Simulation summary

A15 Cr3Ge by r2SCAN → volume of the unit cell (8 atoms) 102.2 Å³
CuO (space group P42/mmc) by CHGNet 0.3.0 (machine-learned potential) → volume of the unit cell 44.46 Å³, number of formula units Z 2
hexagonal CdTe (space group P63mc) by Stillinger-Weber (force field) → volume of the unit cell 135.9 Å³, number of formula units Z 2, volume per atom 33.98 Å³
H2Mg2O3 (space group P-3m1) by r2SCAN+D3(BJ) → volume of the unit cell 58.18 Å³, number of formula units Z 1, volume per atom 8.311 Å³
GeOSc2 (space group P63/mmc) by r2SCAN → volume of the unit cell (Z = 2) 120.0 Å³
INSr2 (space group R-3m) by PBEsol+D3(BJ) → volume of the unit cell (hexagonal axes, 12 atoms) 301.7 Å³
α-Ta5Si3 (space group I4/mcm) by vdW-DF3-opt2 → volume of the unit cell (Z = 4) 505.9 Å³
wurtzite CdSe (space group P63mc) by r2SCAN → volume of the unit cell 115.7 Å³, number of formula units Z 2, volume per atom 28.93 Å³
Cd3S2Te2Zn (space group Fmm2) by PBEsol → volume of the unit cell 882.3 Å³, number of formula units Z 4
CGe4Pb4Sn (space group R3m) by PBEsol → volume of the unit cell (hexagonal axes) 849.7 Å³, number of atoms in the cell 30
NbS (space group P-6m2) by r2SCAN+rVV10 → volume of the unit cell 31.01 Å³, number of formula units Z 1, volume per atom 15.50 Å³
I5K2NORu (space group Pnma) by r2SCAN+rVV10 → volume of the unit cell 1304 Å³, number of formula units Z 4
BMg2Pt4Zn2 (space group I4/mmm) by LDA → volume of the unit cell (Z = 2) 250.5 Å³
NbTe2 (space group P63/mmc) by r2SCAN+rVV10 → volume of the unit cell (6 atoms) 167.9 Å³
BaCd3Zn8Te12 (space group P1) by HSEsol → volume of the unit cell (24 atoms) 734.4 Å³
Ge3Si2 (space group Imm2) by HSE06 → volume of the unit cell 433.9 Å³, number of formula units Z 4
NaRhTe2 (space group R-3m) by TM → volume of the unit cell (hexagonal axes, Z = 3) 295.2 Å³
CoMoTa2 (space group P4/mmm) by EAM (force field) → volume of the unit cell 62.58 Å³, number of atoms in the cell 4
AgAl6Cu (space group P4/mmm) by r2SCAN → volume of the unit cell (Z = 1) 124.8 Å³, volume per atom 15.59 Å³
IrIn2 (space group Fddd) by vdW-DF3-opt1 → volume of the unit cell 948.2 Å³, number of atoms in the cell 48, volume per atom 19.75 Å³
Gd2InPd6 (space group P-3m1) by HSE06 → volume of the unit cell (Z = 1) 172.3 Å³
Ge3PtSr (space group I4mm) by LDA → volume of the unit cell 197.4 Å³, number of formula units Z 2
Cu4ErZn (space group F-43m) by OFR2 → volume of the unit cell (Z = 4) 339.8 Å³, volume per atom 14.16 Å³
Al2MgS4 (space group R-3m) by PBE → volume of the unit cell (hexagonal axes, 21 atoms) 475.0 Å³